Simulation summary

formula	symmetry	system	functional	remark	surface energy [J/m²]
Pd₃Ag₂S	P4₁32	(001) surface plane, slab thickness = 3.6 Å	PET-OMAD-S (machine-learned potential)	-	1.17
In₂TeSe₂	I4₁md	(100) surface plane	r²SCAN+rVV10	-	0.49
Cu2ZnSnS4	I-4	(110) surface	DFT-r2SCAN	-	0.89
InBiO₂	P6₃/mmc	(101̄0) surface plane, slab thickness = 14.5 Å	r²SCAN+D3(BJ)	doubtful: it includes the strain energy of another functional's geometry	0.87
RhAsO₄	I4₁md	(110) surface plane, outermost layer 2 O, subsurface RhAs	DFT-r2SCAN	-	1.09
ordered ScAs₀.₅Sb₀.₅	P4/mmm	(110) surface plane, slab thickness = 14.0 Å	rMS-RPBEl	doubtful: it includes the strain energy of another functional's geometry	0.48
Ga₂AlP₂Sb	Cm	(010) surface plane, slab thickness = 6.0 Å	MACE-MPA-0+D3(BJ) (machine-learned potential)	-	0.86
NiPb2Bi2	P4bm	(001) surface, no spin	DFT-r2SCAN	-	0.22